First-principles data

Task: estimate the r2SCAN, with the LDA for the positron result for GaZnNi (P42/mmc).
Answer: defect-free positron lifetime τ_bulk 183 ps